First-principles data

compound, space group, functional, vibrational free energy at 50 K [meV atom⁻¹], vibrational free energy at 100 K [meV atom⁻¹], vibrational free energy at 200 K [meV atom⁻¹], vibrational free energy at 298 K [meV atom⁻¹], vibrational free energy at 600 K [meV atom⁻¹], vibrational free energy at 1000 K [meV atom⁻¹]
InCdPS, R3m, r²SCAN+rVV10, 34, 30, 9, -21, -156, -395